Task: estimate the r2SCAN result for Y4AgAl in P4/mmm.
Answer: largest spin magnetic moment in an atom-centered sphere 0.30 μ_B

Task: estimate the r2SCAN result for Rb2ZrF6 in P-3m1.
Answer: shortest Zr–F bond length 2.02 angstrom and shortest Rb–F bond length 2.89 angstrom

Q: What does BLYP give for MgTiIrZn in F-43m?
A: The DOS near EF (about ±0.2 eV) is 0.780 states/eV per atom and the mean Fermi velocity ⟨vF⟩ is 3.174 10⁵ m/s.

Task: estimate the r2SCAN result for NbRuIrZn in F-43m.
Answer: calculated band gap including spin-orbit coupling 0.00 eV

Task: estimate the r2SCAN result for InGa2Sn2 in P4/mbm.
Answer: calculated band gap including spin-orbit coupling 0.00 eV

Q: What does r2SCAN give for the 121Sb Mössbauer spectrum of Sc6AlSb2 in P-62m?
A: The isomeric shift of Sb referred to InSb is 1.89 mm/s, the quadrupolar coupling constant at the Sb nucleus is -1.20 mm/s, the electric field gradient Vzz at Sb is 2.75 ×10²¹ V/m² and the ηQ(Sb) is 0.00.

Q: What does r2SCAN give for Hf3Pd4In2 in P-3m1?
A: The reflectance (λ = 450 nm) is 42 %, the reflectance (λ = 550 nm) is 44 %, the reflectance (λ = 633 nm) is 50 % and the reflectance (λ = 650 nm) is 51 %.

Q: What does r2SCAN give for CaAu5Ge2 in Immm?
A: The absorption cross section per particle volume (C_abs/V) for a small sphere immersed in water, 400 to 700 nm is 20 μm²/μm³ and the absorption cross section per particle volume (C_abs/V) for a small sphere immersed in water, 700 to 1350 nm is 5.5 μm²/μm³.

Q: What does r2SCAN+rVV10 give for 86.9Y2O3·13.1HfO2 glass (remark: a learned potential made the glass)?
A: The density is 5.50 g/cm3.

Task: estimate the r2SCAN result for TiMoAs in P-62m.
Answer: number of 3d electrons per titanium atom in filled states 2.9, mean energy of the filled titanium 3d states measured from the Fermi level -1.99 eV, number of 4d electrons per molybdenum atom in filled states 5.6, mean energy of the filled molybdenum 4d states measured from the Fermi level -2.23 eV, number of 4s electrons per arsenic atom in filled states 1.4 and mean energy of the filled arsenic 4s states measured from the Fermi level -12.31 eV

Task: estimate the r2SCAN and r2SCAN+rVV10 result for CdAl4Sb4S in R3m.
Answer: max. EO coefficient rij 2.63 pm/V, maximum electro-optic figure of merit n³r 73.5 pm/V and max. EO figure of merit n³r/εr (εr parallel to the field) 6.49 pm/V

Q: What does r2SCAN+rVV10 give for I4/m Ta4N5(100) on Fm-3m Au(110), fit 2?
A: The work of separation (WoS) is 2.17 J m⁻², the shortest nearest-neighbor distance across the interface is 2.64 angstrom and the interfacial contact potential is -1.63 eV.

Task: estimate the r2SCAN+rVV10 result for a neutral Fe vacancy in LiMgFeO3 in C2 (36-atom cell, from the pure elements).
Answer: ΔEf 4.27 eV

Q: What does HSE06 give for K2GeTe4 in P21/c?
A: The calculated direct band gap is 1.84 eV.

Q: What does r2SCAN+rVV10 give for monolayer BiOBr on W(100)?
A: The unrelaxed W_sep is 0.948 J m⁻², the out-of-plane spacing between the 2D layer and the electrode is 2.439 angstrom, the contact work function is 4.252 eV and the sheet-induced vacuum level shift is -0.073 eV.

Q: What does PBEsol+DMFT at 600 K give for perovskite DyVO3 (remark: 4f levels left out)?
A: The share of the density of states projected onto magnetic ions at the poorer gap edge in dynamical mean-field theory (0 if there is no gap or a wide band sets it) is 85 %.

Q: What does r2SCAN+rVV10 give for C15H16AgN3O3S in P-1?
A: The shear modulus μ is 4.2 GPa, the tensile modulus is 11.6 GPa, the Poisson's ratio is 0.37, the density is 1.85 g/cm3, the bulk modulus is 13.2 GPa and the universal anisotropy index A^U is 13.

Task: estimate the r2SCAN result for Ta3RuRh2 in P4/mmm.
Answer: ε2^inter(3 eV) 24 and ε2^inter(5 eV) 12

Q: What does r2SCAN give for LiEuMo2O8 in P2/c?
A: The ΔEf is -2.44 eV/atom.

Task: estimate the rev-vdW-DF2 result for a neutral vanadium-on-Mo antisite in MoVS2Se2 in P-6m2 (24-atom cell).
Answer: DOS near EF (about ±0.4 eV) 0.543 states/eV per atom, spin polarization near the Fermi level -14.62 %, total magnetic moment per cell 2.691 μ_B and maximum atom-resolved spin moment 0.653 μ_B

Q: What does r2SCAN give for Zn2AlO2N in Cmc2_1 (at 600 K)?
A: The phonon thermal conductivity in the a direction inside one 100 nm grain is 5.3 W m-1 K-1, the lattice thermal conductivity along the b axis within a single 100 nm grain is 6.1 W m-1 K-1 and the phonon thermal conductivity in the c direction inside one 100 nm grain is 6.3 W m-1 K-1.

Task: estimate the r2SCAN + spin-orbit coupling result for free holes in Ga2Se2S in Cc.
Answer: maximum power factor divided by relaxation time at 300 K 6.7 ×10¹⁰ W/(m K² s), maximum power factor divided by relaxation time at 600 K 17 ×10¹⁰ W/(m K² s) and maximum power factor divided by relaxation time at 900 K 23 ×10¹⁰ W/(m K² s)

Q: What does r2SCAN give for LaNi2SnSb in P4/nmm?
A: The absorptive part ε2 of the interband dielectric function averaged from 800 to 2500 nm is 21.

Task: estimate the r2SCAN result for Al5N2AsSb2 in Imm2.
Answer: ΔEf -0.49 eV/atom